* ThTcAsN (No. 129): r2SCAN meta-GGA reflectance at 450 nm 38 %, reflectance at 550 nm 49 %, reflectance at 633 nm 45 %, reflectance at 650 nm 43 %
* BiSb₇O₁₂ (No. 1): SevenNet-l3i5+D3(BJ) (machine-learned potential) enthalpy of formation -1.3 eV/atom
* AgAuCuSbSe₄ (No. 16), on the lattice of AgAuCuSbTe4: DFT (PBEsol) minimum optical phonon frequency ω_min at the Γ point (imaginary modes negative) -26.14 1/cm
* AgCSO3F3 (R-3): r2SCAN+rVV10 enthalpy of formation -1.4 eV/atom
* beta-tellurium dioxide (No. 61): r2SCAN+rVV10 G 19.4 GPa, Young's modulus 49.8 GPa, Poisson's ratio 0.28, mass density 5.80 g/cm³, bulk modulus B 35.5 GPa, A^U 2.6; vs lab value: density 5.91 g/cm³ (orthorhombic, 273 K), bulk modulus 51.3 GPa (orthorhombic); TeO2 (amorphous): Young's modulus 50.7 GPa (298 K, ultrasonic); TeO2 (paratellurite, P41212): shear modulus 20.4 GPa (298 K, isotropic average); TeO2 (tetragonal, P41212): Poisson's ratio 0.31 (298 K, Hill average from single-crystal constants, ultrasonic pulse)
* Ca₅MgZn₄ (No. 123): r2SCAN meta-GGA PDOS(E_F) of calcium 3d orbitals per eV per atom of Ca 0.65, PDOS(E_F) of zinc 3d orbitals per eV per atom of Zn 0.005
* Li₅TcN₄ (No. 59): r2SCAN meta-GGA enthalpy of formation -0.7 eV/atom
* Ni₅In₃Sn₂ (No. 63): r2SCAN meta-GGA real part of the relative permittivity at 633 nm 1.6, optical dielectric constant (imaginary part, 633 nm) 15
* SrBiFeNbO₆ (No. 146): PET-OMat-S (machine-learned potential) (remark: doubtful: the cell is unstable against strain in DFT) Hill shear modulus 36.69 GPa, E_VRH 95.97 GPa, C11 156.2 GPa, C12 88.15 GPa, C13 42.29 GPa, C33 115.7 GPa
* KBaYSi2O7 (P21/c), O vacancy, site 4e at 0.18 0.7 0.76: HSE06 hybrid DFT (remark: further charges may be stable) transition level ε(0/2+) measured from the VBM 2.81 eV, transition level ε(0/2+) measured down from the CBM 3.68 eV
* Rb₅NaSOTe (No. 99): DFT (PBEsol) (remark: doubtful) average ε_∞ 3.284, directionally averaged long-wavelength refractive index 1.812
* HgBeZnTe3 (P3m1): HSE12s computed smallest direct gap 1.520 eV, directionally averaged hole effective mass (harmonic mean) 0.256 m_0